First-principles data

Compound & Space group & Functional & Energy above the convex hull [meV/atom] & Cohesive energy [eV/atom] & Electronic density of states at the Fermi level N(EF) [per eV per atom] & Bare Sommerfeld coefficient [mJ/(mol K²)] & Density [g cm⁻³] & DFT+SOC formation energy [eV/atom] \\
\hline
MgIr3(SO4)6 & R3 & r2SCAN meta-GGA & 0.0 & 4.50 & 0.26 & 20.4 & 4.58 & -1.308 \\
W₂Mn₅SiB₂ & P4/mbm, No. 127 & r2SCAN meta-GGA & 148 & 5.09 & 0.50 & 11.8 & 10.83 & -0.176 \\